Computed values

monoclinic ZrHfSrBaO6 (space group P21, No. 4) / r2SCAN meta-GGA / spontaneous polarization: 3.2 μC/cm² / upper-bound estimate of the polarization reversal barrier E_b: 0.1 meV/atom / upper limit on the depth of the polar energy well: 0.1 meV/atom / energy of the nonpolar reference structure relative to the polar phase: 0.1 meV/atom
triclinic CaFe4P4O16 (space group P1, No. 1) / r2SCAN+U / spontaneous polarization: 4.0 μC/cm²
monoclinic calcium pyrotantalate (space group P21, No. 4) / r2SCAN meta-GGA / spontaneous polarization: 10.7 μC/cm² / upper-bound estimate of the polarization reversal barrier E_b: 7.4 meV/atom / upper limit on the depth of the polar energy well: 7.4 meV/atom / upper bound on the theoretical polarization switching field: 18.2 MV/cm / energy of the nonpolar reference structure relative to the polar phase: 7.4 meV/atom
orthorhombic AlBiAg2S4 (space group Pmn21, No. 31) / r2SCAN meta-GGA / spontaneous polarization: 52.8 μC/cm² / upper-bound estimate of the polarization reversal barrier E_b: 87.8 meV/atom / upper limit on the depth of the polar energy well: 87.8 meV/atom / upper bound on the theoretical polarization switching field: 23.4 MV/cm / energy of the nonpolar reference structure relative to the polar phase: 87.8 meV/atom
monoclinic BiAg3F7 (space group Cm, No. 8) / r2SCAN meta-GGA / spontaneous polarization: 15.1 μC/cm² / upper-bound estimate of the polarization reversal barrier E_b: 41.5 meV/atom / upper limit on the depth of the polar energy well: 41.5 meV/atom / upper bound on the theoretical polarization switching field: 43.6 MV/cm / energy of the nonpolar reference structure relative to the polar phase: 41.5 meV/atom
triclinic IrAgSr2O6 (space group P-1, No. 2) / r2SCAN meta-GGA / spontaneous polarization: 0.0 μC/cm²
rhombohedral ScZn2BiO6 (space group R3, No. 146) / r2SCAN meta-GGA / spontaneous polarization: 59.3 μC/cm² / upper-bound estimate of the polarization reversal barrier E_b: 18.9 meV/atom / upper limit on the depth of the polar energy well: 18.9 meV/atom / upper bound on the theoretical polarization switching field: 10.1 MV/cm / energy of the nonpolar reference structure relative to the polar phase: 18.9 meV/atom
trigonal TiZr2Pb3O9 (space group P3m1, No. 156) / r2SCAN meta-GGA / spontaneous polarization: 75.9 μC/cm² / upper-bound estimate of the polarization reversal barrier E_b: 33.2 meV/atom / upper limit on the depth of the polar energy well: 33.2 meV/atom / upper bound on the theoretical polarization switching field: 7.8 MV/cm / energy of the nonpolar reference structure relative to the polar phase: 33.2 meV/atom